DFT results

Calculations on VRuRhGa (space group F-43m, #216) with r²SCAN yield a theoretical band gap of 0.00 eV.
Calculations on Bi2MnGeS6 (space group R3, #146) with r²SCAN yield a formation energy of -0.43 eV per atom.